According to r2SCAN+rVV10, LiLaBi2 (space group P4/nmm) has an optical dielectric constant (real part, 633 nm) of 8.0 and an optical dielectric constant (imaginary part, 633 nm) of 11.